Simulation summary

* MgHf2In3 in Cmmm: r2SCAN meta-GGA unit cell volume (Z = 2) 255.7 Å³
* α-quartz silicon dioxide in P3_221: PBE+D3 unit cell volume 109.2 Å³, number of formula units Z 3
* tetragonal K2MgH4 in I4/mmm: r2SCAN meta-GGA unit cell volume 217.6 Å³, number of formula units Z 2, volume per atom 15.54 Å³
* orthorhombic nickel(II) titanate (NiTiO3) in Imm2: r2SCAN+U unit cell volume 105.8 Å³, number of formula units Z 2
* cubic AcS in Fm-3m: r2SCAN+rVV10 unit cell volume (Z = 4) 224.2 Å³, volume per atom 28.02 Å³
* orthorhombic CoBeB3 in Pmn2_1: r2SCAN meta-GGA unit cell volume 75.70 Å³, number of atoms in the cell 10
* orthorhombic Eu2Bi3 in Immm: r2SCAN meta-GGA unit cell volume (10 atoms) 337.0 Å³
* tetragonal Mg2Pt5As2 in P4/mmm: LAK (remark: doubtful: it relaxed to a cell whose proportions differ from the given one's by over 8%) unit cell volume (9 atoms) 157.9 Å³
* orthorhombic LaCoC2 in Amm2: r2SCAN meta-GGA unit cell volume 108.9 Å³, number of atoms in the cell 8
* tetragonal Na2BaSnO4 in I-42m: r2SCAN meta-GGA unit cell volume (Z = 2) 256.0 Å³
* kesterite-type Cu2ZnGeTe4: AM05 unit cell volume 429.2 Å³, number of atoms in the cell 16
* trigonal PbTiAs2O8 in P-3: optB86b-vdW unit cell volume 160.2 Å³, number of formula units Z 1, volume per atom 13.35 Å³
* trigonal Ga6As5N in P31m: PET-OMAD-S (machine-learned potential) unit cell volume (Z = 1) 243.6 Å³
* rhombohedral RhTi4N3 in R-3m: r2SCAN meta-GGA unit cell volume (hexagonal axes, Z = 3) 261.8 Å³
* MgAl3 in Cmmm: SevenNet-0 (machine-learned potential) unit cell volume (8 atoms) 142.7 Å³
* tetragonal Li2HgTe2 in I4/mmm: r2SCAN+D3(BJ) unit cell volume (Z = 2) 294.8 Å³
* cubic Pb3SrO4 in Pm-3m: r2SCAN meta-GGA unit cell volume 140.5 Å³, number of formula units Z 1, volume per atom 17.57 Å³
* monoclinic Mo3W5N8 in C2/m: MACE-MPA-0 (machine-learned potential) unit cell volume 317.8 Å³, number of formula units Z 2
* tetragonal Ba26ScO26N in I4mm: r2SCAN0 unit cell volume (108 atoms) 2237 Å³, volume per atom 20.71 Å³
* rhombohedral CaPdH6 in R-3m: PBEsol+SOC unit cell volume (hexagonal axes) 210.4 Å³, number of formula units Z 3
* rhombohedral Mg2Zn5S7 in R3m: MACE-MPA-0 (machine-learned potential) unit cell volume (hexagonal axes) 884.9 Å³, number of formula units Z 3
* orthorhombic Pb4CdTe5 in Immm: DFT (PBEsol) unit cell volume 643.2 Å³, number of formula units Z 2, volume per atom 32.16 Å³
* VZr2CN2 in Immm: DFT (PBE) unit cell volume (12 atoms) 136.2 Å³, volume per atom 11.35 Å³
* YNi4Al in Cmmm: PET-OMat-S (machine-learned potential) unit cell volume (Z = 2) 168.8 Å³